## Sb2Se2S (R3m)
r²SCAN+rVV10 results
volume of the conventional unit cell (hexagonal axes, Z = 3): 392.8 Å³

## Mg6ZnS7 (R-3m)
DFT-PBE results
cell volume (hexagonal axes): 743.6 Å³
number of formula units Z: 3

## RbFeF3 (Cmmm)
r²SCAN+U results
unit cell volume (10 atoms): 145.2 Å³
volume per atom: 14.52 Å³

## HfZr2Ni3 (Amm2)
PET-OMat-S (machine-learned potential) results
volume of the unit cell: 396.4 Å³
number of formula units Z: 4

## Ta2SiTe4 (P-1)
r²SCAN+rVV10 results
unit-cell volume (Z = 2): 360.5 Å³
volume per atom: 25.75 Å³

## MgPb5 (I4/m)
DFT-r2SCAN results
volume of the conventional unit cell: 374.6 Å³
number of formula units Z: 2

## Ca7AgPt24O48 (Cmmm)
DFT-r2SCAN results
volume of the conventional unit cell (Z = 2): 1896 Å³

## Ca3SbN (R-3m)
DFT-r2SCAN results
unit cell volume (hexagonal axes): 1062 Å³
number of atoms in the cell: 45
volume per atom: 23.60 Å³